| Crystal | Space group | Case | Functional | Remark | Result |
|---|---|---|---|---|---|
| pre-perovskite O3PbTi | - | -3.6% uniaxial strain along [001] | r²SCAN | - | computed bandgap 2.8 eV |
| beta-VO(SO4) | Pnma | at 600 K | r2SCAN+U | - | cubic force at classical thermal amplitudes (% of harmonic) 19 |
| La2ScCrS6 (lanthanum scandium chromium sulfide) | P2_1/c | at 300 K | r²SCAN | - | phonon frequency at which cumulative κ_lat reaches 50% of the total 47 cm^-1; phonon frequency at which cumulative κ_lat reaches 90% of the total 182 cm^-1 |
| InGa2P3 (indium gallium phosphide) | C2 | - | r²SCAN | - | unit-cell parameter a 12.48 Å; unit cell dimension b 5.601 Å; c-axis length 7.931 Å |
| PrRh3C (praseodymium rhodium carbide) | Pm-3m | electrons | HSE06 | - | Seebeck coefficient at 900 K and a carrier concentration of 1e+18 cm⁻³ -7 uV/K; Seebeck coefficient at 900 K and a carrier concentration of 1e+19 cm⁻³ -7 uV/K; Seebeck coefficient at 900 K and a carrier concentration of 1e+20 cm⁻³ -8 uV/K; Seebeck coefficient at 900 K and a carrier concentration of 1e+21 cm⁻³ -14 uV/K |
| CdSnO3 (cadmium tin oxide) | R3c | R3 order with 100% unlike pairs | r²SCAN | - | atomic volume 12 Å^3/atom |
| Hf3Ge (hafnium germanide) | I-4 | - | r²SCAN | - | density of electronic states at ε_F 0.78 per eV per atom |
| amorphous BeSiO3 on GaN | - | - | dielectric-dependent PBE0 | a learned potential made the glass | computed electronic band gap of the insulating layer 8.98 eV |
| InAlO3 (indium aluminum oxide) | P6_3/mmc | Sn atom occupying an In lattice site, in the growth that favours it most | r2SCAN with HSE06 band edges | further charges may be stable | defect formation energy E^f for a mid-gap Fermi level -0.85 eV |
| TiNb2Ga4 | I4/mmm | (101) surface, 12.6 Å film | r2SCAN+SOC | - | electron work function 4.5 eV |
| Rh7SnBi2Te2 | C2/m | - | r²SCAN | - | tellurium electric field gradient (V_zz) -4.35 ×10²¹ V/m²; Te quadrupolar asymmetry parameter η_Q 0.23 |
| Zr-Hg compound Zr4Hg | C2/m | - | r²SCAN | - | enthalpy of formation -0.1 eV atom⁻¹ |
| TaCrFe4 | P-3m1 | - | r²SCAN | - | maximum ρλ over the transport axes 20.8 ×10⁻¹⁶ Ω m²; current spin polarisation P 26 % |
| C2GaGeMo4 | P-6m2 | - | r²SCAN | - | interband part of Im ε(ω) at a photon energy of 0.5 eV 60; interband part of Im ε(ω) at a photon energy of 0.75 eV 40; interband part of Im ε(ω) at a photon energy of 1 eV 32; interband part of Im ε(ω) at a photon energy of 1.25 eV 28; interband part of Im ε(ω) at a photon energy of 1.5 eV 36; interband part of Im ε(ω) at a photon energy of 2 eV 20 |
| Tl2HgPuS4 (thallium mercury plutonium sulfide) | P2/m | - | r2SCAN+rVV10 | - | distance to the convex hull 65 meV per atom; cohesive energy 3.55 eV atom⁻¹; density 8.09 g cm⁻³; formation energy with SOC -0.834 eV atom⁻¹ |
| a-O-Te (33.3 at.% Te, balance O) | - | S atom occupying an O site, mean over sites | HSE06 | this method failed its lab check; a learned potential made the glass | effective on-site correlation energy U at charge +1 -1.26 eV; effective on-site correlation energy U at charge 0 2.45 eV |
| Ca3Hf2O7 (calcium hafnium oxide) | Cmc2_1 | - | HSE06 with spin-orbit coupling | - | HSE06 band gap including spin-orbit coupling 6.14 eV; spin splitting at the top of the valence band with the HSE06 hybrid functional 3 meV; spin splitting at the bottom of the conduction band with the HSE06 hybrid functional 24 meV; CBM Rashba splitting coefficient calculated with HSE06 0.24 eV Å; uniaxial spin fraction at the CB edge (HSE06) 100 %; overall proportion of CBM spin polarization along one axis from HSE06 100 % |
| Sc4CoNi2 | R-3m | - | r²SCAN | - | cobalt electric field gradient (V_zz) 0.68 ×10²¹ V/m²; Co quadrupolar asymmetry parameter η_Q 0.47; modulus of the cobalt nuclear quadrupole coupling e²Qq/h 6.91 MHz; frequency of the uppermost Co NQR line 1.45 MHz; nickel electric field gradient (V_zz) -0.84 ×10²¹ V/m²; Ni quadrupolar asymmetry parameter η_Q 0.22 |
| Ca-La-Co compound CaLa3Co | C2/m | - | r²SCAN | - | μ_Ca 0.07 μB; μ_Co 0.04 μB |
| SeTe3Ti2 | P-3m1 | - | r2SCAN+rVV10 | - | enthalpy of formation -0.9 eV atom⁻¹ |
| Cl2Cs3I3Na2 | I4/mmm | - | r2SCAN+rVV10 | - | modulus of the chlorine nuclear quadrupole coupling e²Qq/h 1.36 MHz; frequency of the uppermost Cl NQR line 0.682 MHz |
| trigonal La2O3(0001)/rhombohedral RbLaSe2(0001) interface | - | - | r2SCAN+rVV10 | - | separation work 0.18 J/m²; smallest cross-interface atomic separation 2.98 Å; interface dipole 0.31 eV |
| ZrTa2C2 | Immm | - | r²SCAN | - | enthalpy of formation -0.8 eV atom⁻¹ |
| cubic Ca(100)/rhombohedral Ba3Nb2O8(01-12) interface, fit 2 | - | - | r2SCAN+rVV10 | this method failed a lab check: work of separation | separation work 0.740 J/m² |
| RbLiMgO2 (rubidium lithium magnesium oxide) | C2/m | - | r2SCAN shifted to the HSE06 gap | - | RI at 589 nm (along b) 1.68; principal refractive index at 589 nm (axis inclined 24° to c) 1.70; refractive index n at 51° from [100] (λ = 589 nm) 1.72 |
| α-Np | - | - | r²SCAN | - | interband part of Im ε(ω) at a photon energy of 3 eV 30; interband part of Im ε(ω) at a photon energy of 5 eV 16 |
| La-Mg-Ru compound La2MgRu2 | P4/mbm | (100) surface | r²SCAN | - | electron work function 3.2 eV |
| ZrNiAl-type AgErSn | - | - | r²SCAN | - | enthalpy of formation -0.6 eV atom⁻¹ |
| B4LaMo3O12 | R32 | at 300 K | r2SCAN+U | - | cubic force at classical thermal amplitudes (% of harmonic) 13; percentage share of four-phonon interactions in the scattering of heat-conducting phonons 31; percentage contribution of tunneling to thermal conductivity 14 |
| As3Cd2PSn2(11-1) surface | C2 | - | r²SCAN | - | surface formation energy 0.6 J/m² |
| As6NiP2Ru3 | P2/m | - | r²SCAN | - | unscreened free-carrier plasma energy ħω_p 2.51 eV; minimum unscreened plasma energy over polarizations 1.63 eV; lowest plasmon energy 22.23 eV; total solar absorptance of an opaque surface 56 %; luminous transmittance of a 10 nm thick film 24 %; energy width ΔE of the hyperbolic window 0.00 eV |
| InAl5P6 (indium aluminum phosphide) | C222 | -1.5% biaxial strain in the (001) plane | LDA | - | m_e* 0.34 m0 |